Simulation summary

Np2LiK3S6 (C2/m) by r²SCAN+rVV10 -> E_hull 1 meV/atom, E_coh 4.48 eV/atom, ρ_calc 4.31 g/cm^3, formation energy E_f calculated with spin–orbit coupling (SOC) -1.749 eV/atom
Sr3La2Co4FeO15 (P1) by r²SCAN+U -> E_hull 25 meV/atom, ρ_calc 6.27 g/cm^3